| compound | space group | method | remark | result |
|---|---|---|---|---|
| CrCS | Pmn21, No. 31 | SCAN | - | volume of the conventional unit cell (Z = 2) 67.39 Å³ |
| AlAu6Mo2C | Pmm2, No. 25 | r²SCAN | - | cell volume (20 atoms) 315.6 Å³ |
| Al3CoCr2 | P4/mmm, No. 123 | MACE-MPA-0 (machine-learned potential) | not the ground state | unit cell volume (Z = 1) 78.69 Å³ |
| TiNbS4 | P-6m2, No. 187 | r2SCAN+rVV10 | - | cell volume V 117.6 Å³; number of formula units Z 1; volume per atom 19.60 Å³ |
| MoWN3F3 | Cm, No. 8 | rev-vdW-DF2 | - | unit cell volume (16 atoms) 250.3 Å³; volume per atom 15.64 Å³ |
| LuCd4O10B3 | Cm, No. 8 | r²SCAN | - | conventional cell volume 422.6 Å³; number of formula units Z 2 |
| Cd2Si2SbPAs2 | C2, No. 5 | HSE | - | conventional cell volume 393.8 Å³; number of atoms in the cell 16; volume per atom 24.61 Å³ |
| Al4Ni3Ru | Im-3m, No. 229 | r²SCAN | - | volume of the conventional unit cell (16 atoms) 194.6 Å³ |